DFT results

Mn3O5 in P-1
functional: r2SCAN+U
volume: 10 Å³/atom

hexagonal zinc monoselenide, Al_Zn center, growth conditions most conducive to defect formation
functional: r2SCAN with HSE06 band edges
formation energy with Fermi level in mid gap: -0.25 eV

LaOS(111) [Cmce] covered by Fe(110) [Im-3m]
functional: r2SCAN+rVV10 with HSE06 band edges
remark: this method failed a lab check: a barrier's change between two metals on one substrate
electron barrier: 1.61 eV
hole barrier: 0.90 eV

Np3CoRb2O12 in P1
functional: r2SCAN+U
electrons per atom (filled shells, Np 5f): 3.6
band centre from the valence band top (filled shells, Np 5f): -1.71 eV
electrons per atom (filled shells, O 2p): 4.5
band centre from the valence band top (filled shells, O 2p): -2.34 eV